Calculated properties

* BaSrIrGa in R3m: PBEsol basal-plane ρλ 34.02 10⁻¹⁶ Ω m², Poisson's ratio from the Hill-averaged bulk and shear moduli 0.369, vL (polycrystal) 2.356 km s⁻¹, polycrystalline shear wave velocity 1.073 km s⁻¹, θD from the mean sound velocity 111.6 K
* CoPdSi₄ in R3̄m: PBEsol basal-plane ρλ 15.97 10⁻¹⁶ Ω m², (ρλ)_c 22.29 10⁻¹⁶ Ω m², Poisson's ratio from the Hill-averaged bulk and shear moduli 0.360, vL (polycrystal) 6.522 km s⁻¹, polycrystalline shear wave velocity 3.051 km s⁻¹, θD from the mean sound velocity 424.4 K
* NiAs-type palladium monotelluride: r2SCAN basal-plane ρλ 13.24 10⁻¹⁶ Ω m², (ρλ)_c 7.428 10⁻¹⁶ Ω m²
* L11 PtCu: r²SCAN+SOC basal-plane ρλ 7.145 10⁻¹⁶ Ω m², (ρλ)_c 17.33 10⁻¹⁶ Ω m²
* Sc₂PN in R3̄m: PBEsol basal-plane ρλ 19.05 10⁻¹⁶ Ω m², (ρλ)_c 39.66 10⁻¹⁶ Ω m²
* BaCuAl3 in I4mm: PBEsol basal-plane ρλ 11.34 10⁻¹⁶ Ω m², (ρλ)_c 19.40 10⁻¹⁶ Ω m², Poisson's ratio from the Hill-averaged bulk and shear moduli 0.254, vL (polycrystal) 5.021 km s⁻¹, polycrystalline shear wave velocity 2.884 km s⁻¹, θD from the mean sound velocity 344.1 K
* YTiPt in P4/nmm: PBEsol basal-plane ρλ 11.55 10⁻¹⁶ Ω m², (ρλ)_c 15.18 10⁻¹⁶ Ω m², Poisson's ratio from the Hill-averaged bulk and shear moduli 0.364, vL (polycrystal) 4.244 km s⁻¹, polycrystalline shear wave velocity 1.964 km s⁻¹, θD from the mean sound velocity 238.8 K
* Ti₂AlSb₃ in P4̄m2: PBEsol basal-plane ρλ 14.82 10⁻¹⁶ Ω m², (ρλ)_c 88.88 10⁻¹⁶ Ω m², Poisson's ratio from the Hill-averaged bulk and shear moduli 0.203, vL (polycrystal) 5.433 km s⁻¹, polycrystalline shear wave velocity 3.315 km s⁻¹, θD from the mean sound velocity 402.8 K
* LaCd₂ in P6/mmm: r2SCAN basal-plane ρλ 18.61 10⁻¹⁶ Ω m², (ρλ)_c 8.329 10⁻¹⁶ Ω m²
* Sc₂SbTe in R3̄m, keeping the Sc₂SbSe lattice: PBEsol basal-plane ρλ 14.40 10⁻¹⁶ Ω m², (ρλ)_c 15.07 10⁻¹⁶ Ω m²